First-principles data

formula  symmetry  theory  result
TlScF6  R-3, #148  PET-MAD-S 1.6 (machine-learned potential)  unit cell volume (hexagonal axes) 366.8 Å³; number of atoms in the cell 24
AgZn2GaSe4  I-42m, #121  DFT-PBEsol  volume of the unit cell 373.6 Å³; number of atoms in the cell 16